According to r2SCAN meta-GGA, cobalt aluminum boride (Co2AlB2) (Cmmm, orthorhombic) has a mean atomic spin moment of cobalt including its induced spin density of 0.53 Bohr magnetons.
At the r²SCAN+U+rVV10 level, C2H9FeNO7P2 (P-1, triclinic) shows a mean atomic spin moment of iron including its induced spin density of 4 Bohr magnetons.
At the r2SCAN meta-GGA level, the Sc-Zr-Al compound ScZrAl2 (Pmma, orthorhombic) shows a mean atomic spin moment of scandium including its induced spin density of 0.25 Bohr magnetons.
According to r2SCAN meta-GGA, zirconium chloride (ZrCl) (P-3m1, trigonal) has a mean atomic spin moment of zirconium including its induced spin density of 0.14 Bohr magnetons.
At the r²SCAN+U level, CuK2O10Si4 (P21/m, monoclinic) shows a mean atomic spin moment of copper including its induced spin density of 1 Bohr magnetons.
According to r2SCAN meta-GGA, F6KSi (R-3m, rhombohedral) has a mean atomic spin moment of fluorine including its induced spin density of 0.17 Bohr magnetons.
At the r2SCAN meta-GGA level, iron palladium oxide (Fe2PdO5) (C2/c, monoclinic) shows a mean atomic spin moment of iron including its induced spin density of 4.71 Bohr magnetons.
According to r2SCAN meta-GGA, the Ni-Rh-Pt-Sn compound NiRhPtSn (F-43m, cubic) has a mean atomic spin moment of nickel including its induced spin density of 0.34 Bohr magnetons.